DFT results

r2SCAN+rVV10 run on GaSnBiTe [R3m] finished: theoretical layer band gap = 0.44 eV, theoretical layer band gap with spin-orbit coupling = 0.00 eV
r2SCAN+rVV10 run on Y2N [P-3m1] finished: theoretical layer band gap = 0.00 eV
hybrid DFT (HSE06) run on In2Se3 [P-3m1] finished: theoretical layer band gap = 1.10 eV
hybrid DFT (HSE06) run on TeSO5 [P-1] finished: theoretical layer band gap = 4.79 eV
hybrid DFT (HSE06) run on Zn4(P2S6)3 [C2/m] finished: theoretical layer band gap = 2.82 eV
hybrid DFT (HSE06) run on Tl4Nb2O7 [P-3m1] finished: theoretical layer band gap = 3.54 eV
r2SCAN+rVV10 run on C2H5Li2NO6S [Pna2_1] finished: theoretical layer band gap = 5.50 eV, theoretical layer least direct gap = 5.53 eV
r2SCAN+rVV10 run on UTeO5 [Pbcm] finished: theoretical layer band gap = 2.56 eV, theoretical layer band gap with spin-orbit coupling = 2.14 eV
hybrid DFT (HSE06) run on NbSe2 [P63/mmc], layer: kind 2 of 2 finished: theoretical layer band gap = 0.80 eV
r2SCAN+U+rVV10 run on KMo2O2Cl6 [C2/m] finished: theoretical layer band gap = 0.00 eV
hybrid DFT (HSE06) run on RbBr·H2O [Pmma] finished: theoretical layer band gap = 4.07 eV
r2SCAN+rVV10 run on C15H14CoN2O4 [P-1] finished: theoretical layer band gap = 1.20 eV, theoretical layer least direct gap = 1.20 eV
hybrid DFT (HSE06) run on InTeBr [P21/c] finished: theoretical layer band gap = 3.02 eV
hybrid DFT (HSE06) run on TeO2 [P-1] finished: theoretical layer band gap = 4.08 eV
r2SCAN+U+rVV10 run on Ti3TeCl7 [P3m1] finished: theoretical layer band gap = 1.27 eV, theoretical layer least direct gap within one spin = 1.36 eV, theoretical layer band gap with spin-orbit coupling = 1.22 eV
hybrid DFT (HSE06) run on ScInBr4 [C2/m] finished: theoretical layer band gap = 2.31 eV
hybrid DFT (HSE06) run on C4H4CuN3O3 [Pnma] finished: theoretical layer band gap = 2.36 eV
hybrid DFT (HSE06) run on Cs2PuAs2O6 [C2/m] finished: theoretical layer band gap = 2.77 eV
hybrid DFT (HSE06) run on Tl(IO3)3 [R-3] finished: theoretical layer band gap = 3.95 eV